First-principles data

| crystal | symmetry | case | method | result | observed |
|---|---|---|---|---|---|
| Ba3Lu2O6 | P42/ncm | - | r2SCAN | shear elastic modulus 41 GPa; Young's modulus E 109 GPa | - |
| Ta2O5 | Pmmn | (001) in-plane biaxial strain of -2% | PBEsol | lowest optical phonon frequency at Γ (imaginary shown as negative) 20.23 cm^-1; direction-averaged lattice contribution to the thermal conductivity at 300 K 7.220 W/mK; mean κ_lat of the monoisotopic crystal at T = 300 K 7.225 W/mK | Ta2O5 (phase not stated): thermal conductivity 0.2 W/(m K) (thin film coating, photothermal displacement) |